First-principles data

Calculations on hexagonal ZnTe in P63mc, hexagonal (uniaxial ε_[11-20] = +2%, ε⊥ = 0) with AM05 yield a conduction-band effective mass of 0.08 mₑ. Experimentally, unstrained ZnTe (F-43m) has an electron mass of 0.124 m_e (conduction band edge).
Calculations on Bi2Ge3S6 in C2/m with r2SCAN yield a conduction-band effective mass of 0.54 mₑ.
With LDA, we obtain for CdPb5S2Se4 in P1 (remark: doubtful) a conduction-band effective mass of 0.27 mₑ.
Calculations on C4H6N4O3S2 in P-1, triclinic (at 3 GPa) with rVV10 yield a conduction-band effective mass of 2.38 mₑ.
Calculations on KMnPO3F3 in P21/c with r2SCAN+U yield a conduction-band effective mass of 13.00 mₑ.
Calculations on GaIn3Ca2Te8 in Pm, monoclinic with PBEsol yield a conduction-band effective mass of 0.25 mₑ.
Calculations on PbBaF2Br2 in P4mm, tetragonal with PBEsol yield a conduction-band effective mass of 0.39 mₑ.
Calculations on KLa5S8 in I-4, tetragonal with r2SCAN yield a conduction-band effective mass of 0.79 mₑ.
Calculations on RuAsS in P21, monoclinic (at the lattice parameters of RuAsSe) with GLLB-SC yield a conduction-band effective mass of 0.86 mₑ.
With r2SCAN+rVV10, we obtain for AlN2H6F3 in C2/m, monoclinic a conduction-band effective mass of 0.54 mₑ.
With r2SCAN+rVV10, we obtain for HfTl2I4Cl2 in C2/m, monoclinic a conduction-band effective mass of 1.00 mₑ.
With HISS, we obtain for CdMgBe2Se4 in I-4, tetragonal a conduction-band effective mass of 0.24 mₑ.